r2SCAN+rVV10 shifted to the HSE06 gap gives trigonal Tl₂PtAs₂S₆ (space group P-3) a n(0) of 3.05, an optical dielectric constant of 9.29, a real refractive index (589 nm) of 4.04, a Δn (long-wavelength limit) of 0.070, a birefringence value (Δn) at λ = 589 nm of 0.521 and an E_onset (direct absorption, α = 1/μm) of 1.95 eV.
r2SCAN shifted to the HSE06 gap gives monoclinic SrCuTeO₅ (space group C2/c) a n(0) of 1.95, an optical dielectric constant of 3.80, a real refractive index (589 nm) of 2.02, a Δn (long-wavelength limit) of 0.127, a birefringence value (Δn) at λ = 589 nm of 0.161 and an Abbe no. of 14.